Q: What does rVV10 give for Ru4S3OCl4 (space group P3m1)?
A: The unit cell volume (Z = 1) is 222.9 Å³ and the volume per atom is 18.58 Å³.

Q: What does HSE06+D3 give for BiCl₃ (space group R-3, rhombohedral)?
A: The unit cell volume (hexagonal axes, Z = 6) is 727.0 Å³ and the volume per atom is 30.29 Å³.

Q: What does HSE06 give for Li₂HgI₄ (space group I-4, tetragonal)?
A: The unit cell volume (Z = 2) is 527.2 Å³.

Q: What does r²SCAN+rVV10 give for LuScO₃ (space group Ibca, orthorhombic)?
A: The unit cell volume (Z = 16) is 1022 Å³.

Task: estimate the r2SCAN result for GeSiTeSe₃ (space group P1, triclinic).
Answer: unit cell volume 177.1 Å³ and number of formula units Z 1

Q: What does LAK give for Ti₂Ir₂NiCuAl₂ (space group P-4m2, tetragonal)?
A: The unit cell volume is 112.4 Å³ and the number of atoms in the cell is 8.

Task: estimate the PBEsol result for InGa2AsSb2 (space group I-4m2).
Answer: unit cell volume (12 atoms) 341.1 Å³ and volume per atom 28.43 Å³

Task: estimate the r2SCAN result for GaAl₂N₃ (space group I-4m2, tetragonal).
Answer: unit cell volume (12 atoms) 128.8 Å³